First-principles data

At the hybrid DFT (HSE06) level, NaBaHfSbO6 (P4_2/nnm, no. 134) shows a net magnetic moment of 0.00 μB/formula unit. According to DFT (r2SCAN), YbNi2H7 (C2/m) has a net magnetic moment of 0.02 μB/formula unit. According to DFT (r2SCAN), Nb2Co3Si Laves phase (remark: the magnetic order is undecided) has a net magnetic moment of 0.00 μB/formula unit. According to hybrid DFT (HSE06), Sr2MnO3F (P4/nmm, no. 129) (remark: not the ground state) has a magnetic moment of 4.00 μB per formula unit. According to DFT (r2SCAN), Co2PO4 (I-42d, no. 122) has a total magnetic moment per formula unit of 5.00 μB. At the DFT (r2SCAN) level, NiIr3 (I4/mmm, no. 139) shows a M_tot of 1.3 μB per formula unit. At the DFT (r2SCAN) level, VSb2 (I4/mcm, no. 140) shows a net moment of 0.00 μB/formula unit. At the DFT (r2SCAN) level, CdAlAsS (R3m, no. 160) shows a magnetic moment of 0.00 μB/formula unit. According to mBEEF, V3GaO8 (Cm) has a total magnetic moment per formula unit of 2.00 μB. At the r2SCAN+U+rVV10 level, Mn(O2)(SO4)·4H2O (C2/c, no. 15) shows a net moment per formula unit of 0.00 μB. According to DFT (r2SCAN), Na3RhH6 (P21/c) has a net magnetic moment of 0.00 μB/formula unit. According to DFT (r2SCAN), Fe6GaSi (P4/mmm, no. 123) has a total magnetic moment of 14.53 μB per formula unit.